Simulation summary

formula & symmetry & theory & unit cell volume [Å³] & number of atoms in the cell \\
\hline
monoclinic AgHg$_{2}$GaS$_{2}$Se$_{2}$ & Cm & PBEsol & 394.6 & 16 \\
hexagonal CsErO$_{2}$ & P6$_{3}$/mmc & r2SCAN & 143.7 & 8 \\